orthorhombic cesium calcium iodide (CsCaI3) (#62) by r²SCAN+rVV10 -> vibrational contribution to the entropy at 50 K 78.0 J/(mol K), vibrational contribution to the entropy at 100 K 146.0 J/(mol K), vibrational contribution to the entropy at 200 K 226.0 J/(mol K), vibrational contribution to the entropy at 298 K 274.5 J/(mol K), vibrational contribution to the entropy at 600 K 361.0 J/(mol K), vibrational contribution to the entropy at 1000 K 424.5 J/(mol K)
Pb2BaIF5 (#129) by r²SCAN -> vibrational contribution to the entropy at 50 K 58.5 J/(mol K), vibrational contribution to the entropy at 100 K 138.6 J/(mol K), vibrational contribution to the entropy at 200 K 259.2 J/(mol K), vibrational contribution to the entropy at 298 K 341.1 J/(mol K), vibrational contribution to the entropy at 600 K 492.3 J/(mol K), vibrational contribution to the entropy at 1000 K 605.7 J/(mol K)
half-Heusler RhTiSb by r²SCAN -> vibrational contribution to the entropy at 50 K 6.6 J/(mol K), vibrational contribution to the entropy at 100 K 26.4 J/(mol K), vibrational contribution to the entropy at 200 K 64.5 J/(mol K), vibrational contribution to the entropy at 298 K 91.2 J/(mol K), vibrational contribution to the entropy at 600 K 141.6 J/(mol K), vibrational contribution to the entropy at 1000 K 179.4 J/(mol K)
niobium oxide diiodide (NbOI2) (#5) by r²SCAN+rVV10 -> vibrational contribution to the entropy at 50 K 20.0 J/(mol K), vibrational contribution to the entropy at 100 K 53.2 J/(mol K), vibrational contribution to the entropy at 200 K 104.0 J/(mol K), vibrational contribution to the entropy at 298 K 138.8 J/(mol K), vibrational contribution to the entropy at 600 K 204.4 J/(mol K), vibrational contribution to the entropy at 1000 K 254.4 J/(mol K)
Pt2Nd2O7 (#227) by r²SCAN -> vibrational contribution to the entropy at 50 K 16 J/(mol K), vibrational contribution to the entropy at 100 K 57 J/(mol K), vibrational contribution to the entropy at 200 K 143 J/(mol K), vibrational contribution to the entropy at 298 K 218 J/(mol K), vibrational contribution to the entropy at 600 K 383 J/(mol K), vibrational contribution to the entropy at 1000 K 517 J/(mol K)
MnZn3F8 (#8) by r²SCAN+U -> vibrational contribution to the entropy at 50 K 31 J/(mol K), vibrational contribution to the entropy at 100 K 101 J/(mol K), vibrational contribution to the entropy at 200 K 230 J/(mol K), vibrational contribution to the entropy at 298 K 329 J/(mol K), vibrational contribution to the entropy at 600 K 522 J/(mol K), vibrational contribution to the entropy at 1000 K 672 J/(mol K)
Y2MgMnO6 (P21/c) by r²SCAN+U -> vibrational contribution to the entropy at 50 K 6 J/(mol K), vibrational contribution to the entropy at 100 K 32 J/(mol K), vibrational contribution to the entropy at 200 K 103 J/(mol K), vibrational contribution to the entropy at 298 K 169 J/(mol K), vibrational contribution to the entropy at 600 K 318 J/(mol K), vibrational contribution to the entropy at 1000 K 439 J/(mol K)
Cu3Y3Sb4 (#220) by r²SCAN -> vibrational contribution to the entropy at 50 K 42 J/(mol K), vibrational contribution to the entropy at 100 K 139 J/(mol K), vibrational contribution to the entropy at 200 K 285 J/(mol K), vibrational contribution to the entropy at 298 K 379 J/(mol K), vibrational contribution to the entropy at 600 K 550 J/(mol K), vibrational contribution to the entropy at 1000 K 677 J/(mol K)
PdLa2O4 (#130) by r²SCAN -> vibrational contribution to the entropy at 50 K 16.8 J/(mol K), vibrational contribution to the entropy at 100 K 51.8 J/(mol K), vibrational contribution to the entropy at 200 K 119.7 J/(mol K), vibrational contribution to the entropy at 298 K 173.6 J/(mol K), vibrational contribution to the entropy at 600 K 284.2 J/(mol K), vibrational contribution to the entropy at 1000 K 371.0 J/(mol K)
rubidium tetrafluoroborate (RbBF4) (#62) by r²SCAN -> vibrational contribution to the entropy at 50 K 31.8 J/(mol K), vibrational contribution to the entropy at 100 K 72.6 J/(mol K), vibrational contribution to the entropy at 200 K 128.4 J/(mol K), vibrational contribution to the entropy at 298 K 168.6 J/(mol K), vibrational contribution to the entropy at 600 K 253.8 J/(mol K), vibrational contribution to the entropy at 1000 K 324.6 J/(mol K)
ordered Ba0.5Ca0.5N2 (#5) by r²SCAN -> vibrational contribution to the entropy at 50 K 6.3 J/(mol K), vibrational contribution to the entropy at 100 K 21.6 J/(mol K), vibrational contribution to the entropy at 200 K 51.6 J/(mol K), vibrational contribution to the entropy at 298 K 74.1 J/(mol K), vibrational contribution to the entropy at 600 K 119.1 J/(mol K), vibrational contribution to the entropy at 1000 K 154.8 J/(mol K)
SnK2As2S6 (#147) by r²SCAN+rVV10 -> vibrational contribution to the entropy at 50 K 50 J/(mol K), vibrational contribution to the entropy at 100 K 136 J/(mol K), vibrational contribution to the entropy at 200 K 274 J/(mol K), vibrational contribution to the entropy at 298 K 371 J/(mol K), vibrational contribution to the entropy at 600 K 554 J/(mol K), vibrational contribution to the entropy at 1000 K 692 J/(mol K)